Calculated properties

1. SrGe4O9 (P321): HSE06 net spin moment 0.00 μB/atom
2. CdCl2-type nickelous iodide: r2SCAN+U+rVV10 shortest Ni–I distance 2.76 Å
3. YAg(CO3)2 (C2/c), electrons as charge carriers: r2SCAN + SOC thermoelectric power (TEP) at 900 K with doping of 1e+18 per cubic centimetre -615 μV/K, thermoelectric power (TEP) at 900 K with doping of 1e+19 per cubic centimetre -418 μV/K, thermoelectric power (TEP) at 900 K with doping of 1e+20 per cubic centimetre -226 μV/K, thermoelectric power (TEP) at 900 K with doping of 1e+21 per cubic centimetre -74 μV/K
4. BaAgB9O15 (R3c), 300 K: r²SCAN thermal-conductivity-weighted median phonon group velocity 2.8 km/s
5. ScZrTa2C4 (I4/mmm): r²SCAN electronic density of states at the Fermi level N(EF) 0.19 per eV per atom
6. witherite (barium carbonate) (Pnma), Na substituting for Ba (Na_Ba), at the chemical potential limit most favorable to the defect: r2SCAN with HSE06 band edges (remark: further charges may be stable) E_form at the VBM (q = -1) 2.76 eV
7. β-Ti3Au, Ni substituting for Ti (Ni_Ti), 1 of 24 replaced: rev-vdW-DF2 density of states N(E) averaged over approximately EF ± 0.4 eV 1.103 states/eV per atom
8. Fe2Pt6CuAg (Cm): PBEsol ΔHf -0.09 eV per atom
9. VNiPt2 (P4/mmm): r2SCAN + SOC spin part of the magnetisation 0.25 T
10. ScRhIn2 (I4/mmm): r²SCAN bare plasma frequency ωpl 4.43 eV, r.m.s. Fermi speed 5.73 ×10⁵ m/s, product of resistivity and mean free path 15.4 ×10⁻¹⁶ Ω m², minimum unscreened plasma frequency 4.28 eV, largest intraband plasma frequency 4.72 eV, ρλ product along the best axis 12.9 ×10⁻¹⁶ Ω m²
11. Sc2CrVO6 (R3): r2SCAN+U electric field gradient Vzz at Cr -0.037 ×10²¹ V/m², asymmetry parameter of the electric field gradient at Cr 0.00, modulus of the chromium nuclear quadrupole coupling e²Qq/h 0.135 MHz, highest Cr NQR frequency 0.067 MHz, electric field gradient Vzz at V 8.06 ×10²¹ V/m², asymmetry parameter of the electric field gradient at V 0.00
12. Sr5Se4Te (Immm), +1.2% uniaxial strain parallel to [001]: r²SCAN static relative permittivity 11.0